Simulation summary

Q: What does r2SCAN give for Ba5Yb8Zn4O21 [I4/m, no. 87]?
A: The density ρ is 8.46 g/cm³.

Q: What does r2SCAN+rVV10 and r2SCAN give for Cs2P2S6 [Immm, no. 71]?
A: The dimensionless Fröhlich coupling strength for electrons is 2.64, the electron polaron binding energy is 57 meV, the electron polaron mass is 1.8 m₀, the Fröhlich polaron coupling constant for holes is 3.34, the hole polaron binding energy is 72 meV and the polaron mass for holes is 3.7 m₀.

Task: estimate the r2SCAN result for VPd2 [Immm, no. 71].
Answer: dω/dP of the highest-frequency phonon 2.7 cm-1/GPa, mode gamma of the highest-energy phonon 2.16, γ_min for phonon modes with ω ≥ 50 cm-1 2.0 and B 177 GPa

Q: What does r2SCAN give for NbRhPt14 [P4/mmm]?
A: The magnetic moment is 0.1 Bohr magnetons per atom.